DFT results

crystal	space group	functional	remark	total spin moment per formula unit [μB]
Co1 Ni2 P2 S2 Zn2	P3m1	r2SCAN+rVV10	the magnetic order is undecided	0.00
Au1 Ga1 Zn1	F-43m	r2SCAN	-	0.00